Calculated properties

## GdPd₃ (Pm3̄m)
r²SCAN results
absolute spin polarisation at the Fermi level: 0.0 %